Simulation summary

We ran r²SCAN+rVV10 on HfRhBi (F-43m) and found that its volume of the unit cell (12 atoms) is 256.7 Å³.
When Hf<sub>5</sub>ZrGa<sub>2</sub>O<sub>2</sub> (Amm2, No. 38) is calculated with HSE06, the volume of the unit cell is 328.1 Å³, the number of formula units Z is 2 and the volume per atom is 16.41 Å³.